Calculated properties

With r²SCAN, we obtain for hexagonal Sc₂Mn₁₂GaGe₁₁ in P6̄m2 a quadrupole coupling size (Ga) of 65.0 MHz and a highest NQR line (Ga) of 32.5 MHz.
Calculations on Mg2CdZnO4 in P4mm (-4.5% biaxial strain in the (001) plane) with r²SCAN yield an energy relative to the unstrained cell of 18.48 meV/atom and a mean in-plane stress, positive in tension of -4.520 GPa.
With r2SCAN+rVV10, we obtain for cubic TiN(100) grown on cubic Tl₂PtCl₆(100) (remark: this method failed a lab check: work of separation) a work of separation of 0.52 J/m².
Calculations on YVO4 in I41/amd with HSE06 yield a theoretical band gap of 4.45 eV. As measured, YVO4 (I41/amd) has a band gap of 3.5 eV (host of activated phosphor).
With HSE06, we obtain for a pair made of a vacant oxygen site and a silver-on-zinc substitution in wurtzite ZnO in P6₃mc (remark: shallow levels aren't counted) a highest stable charge of 2 e and a lowest stable charge of -1 e.
Calculations on hexagonal ZrTaAlC in P6̄m2 with r²SCAN yield a volume of 15.6 Å³/atom.
Calculations on tetragonal HfCo₂Ni in P4/mmm with r²SCAN yield an interband ε2 (0.5 eV) of 20, an interband ε2 (0.75 eV) of 17, an interband ε2 (1 eV) of 19, an interband ε2 (1.25 eV) of 21, an interband ε2 (1.5 eV) of 19 and an interband ε2 (2 eV) of 34.
With r2SCAN with HSE06 band edges, we obtain for an iron-on-magnesium substitution in wolframite-type MgWO₄ (remark: further charges may be stable) an emission width at 300 K (hole capture at charge 0) of 0.57 eV.
Calculations on AlTaO4 in Pbcn with an optimally tuned hybrid (PBE-based) yield a tuned share of exact exchange at short range of 27.1 % and a spread of the Wannier function that it's tuned on of 1.00 Å².
Calculations on tetragonal YAg₂Ga₂ in I4/mmm with r²SCAN yield a field gradient Vzz (Y) of 3.31 ×10²¹ V/m², a field gradient's asymmetry (Y) of 0.00, a field gradient Vzz (Ga) of 1.43 ×10²¹ V/m², a field gradient's asymmetry (Ga) of 0.00, a quadrupole coupling size (Ga) of 5.92 MHz and a highest NQR line (Ga) of 2.96 MHz.
With r2SCAN+rVV10 with HSE06 band edges, we obtain for B1 KI(100)/tetragonal CuAlS₂(103) a valence offset (film less substrate) of -1.15 eV and a conduction offset (film less substrate) of 0.430 eV.
Calculations on the (112̄0) trigonal Na₂SrO₂ surface in P3̄m1 (7.5 Å slab) with r²SCAN yield a surface ionization energy of 3.66 eV.